TaNbWVS8 [Pmm2, No. 25] | rVV10 (remark: doubtful) | near-EF spin polarization -13.35 %
Mn2CoSn [F-43m, No. 216] | DFT-HSE06 (remark: doubtful: the run may have ended in a false, metastable or unconverged electronic or spin state) | near-EF spin polarization -19.98 % | max. atomic spin moment ms 4.030 μB
Co4Pd3Ir [Immm] | DFT-PBEsol | near-EF spin polarization -38.09 % | max. atomic spin moment ms 1.833 μB
Ce2Ir3PdSi4 [P-4m2, No. 115], at 2.5 GPa | DFT-r2SCAN | near-EF spin polarization 28.86 % | max. atomic spin moment ms 0.668 μB
ZrSc3Co8Al4 [Pm-3m, No. 221] | HSE12s (remark: doubtful) | near-EF spin polarization -25.13 %
Hf4Fe3Ir [P4/mmm] | DFT-HSE06 (remark: doubtful) | near-EF spin polarization 1.31 %